We ran SevenNet-l3i5 (machine-learned potential) on tetragonal O9 Pb3 Sn1 Ti2 (P4/mmm, No. 123) and found that its unit cell volume (15 atoms) is 195.5 Å³.
When In3AlAs4 (Cm) is calculated with PET-MAD-S 1.6 (machine-learned potential), the unit cell volume is 430.8 Å³, the number of formula units Z is 2 and the volume per atom is 26.92 Å³.
When Pd2MnGa (Fm-3m) is calculated with TPSS, the unit cell volume is 231.6 Å³ and the number of formula units Z is 4.
We ran r2SCAN on cubic Ca4 Mg1 Ni1 (F-43m, No. 216) and found that its unit cell volume (96 atoms) is 2954 Å³.
When monoclinic Be1 Bi1 F7 Hg2 (Cc, No. 9) is calculated with HSE06, the unit cell volume (88 atoms) is 1502 Å³ and the volume per atom is 17.07 Å³.
We ran rVV10 on orthorhombic Br3 La1 (Cmcm, No. 63) and found that its unit cell volume is 498.8 Å³ and its number of formula units Z is 4.
When MoPd2NiGe2 (P-4m2) is calculated with PBEsol, the unit cell volume (Z = 1) is 87.46 Å³.
We ran SevenNet-l3i5 (machine-learned potential) on tetragonal Cu1 Mo1 Pt2 (P4/mmm, No. 123) and found that its unit cell volume (4 atoms) is 59.44 Å³.